DFT results

## BaLaCuO2(BO3) (P4bm), (100) surface, on: cation
DFT (r2SCAN) results
CO adsorption energy at a metal or metalloid cation site: -0.61 eV